Calculated properties

We ran PBEsol on CaPb2O5 in C2/c and found that its conventional cell volume (Z = 4) is 491.8 Å³ and its volume per atom is 15.37 Å³.
When Y₂CoIr₄Si₃ in P4̄m2 is calculated with r²SCAN, the conventional cell volume (Z = 1) is 165.3 Å³.